First-principles data

At the PBEsol+DMFT at 600 K, paramagnetic level, orthorhombic MnKO2 [No. 63] (double counting: following, bands: pbesol, kelvin: 600) shows an E_g (DMFT, paramagnetic) of 3.0 eV, a largest PM-state long-lived site magnetic moment along one axis calculated with DMFT of 3.90 Bohr magnetons and a largest equal-time local moment ⟨m_z²⟩^(1/2) from dynamical mean-field theory (DMFT) of 3.98 Bohr magnetons.